Computed values

| Compound | Symmetry | Functional | Remark | C12 [GPa] | C44 [GPa] | Maximum local spin moment [μ_B] | Isotropic Poisson ratio (VRH) | Polycrystalline P-wave velocity [km s⁻¹] | Transverse elastic wave velocity in the polycrystal [km s⁻¹] |
|---|---|---|---|---|---|---|---|---|---|
| cubic Mn2OsSi | F-43m | GGA-PBEsol | not the ground state | 205.9 | 166.3 | 2.402 | 0.286 | 6.292 | 3.445 |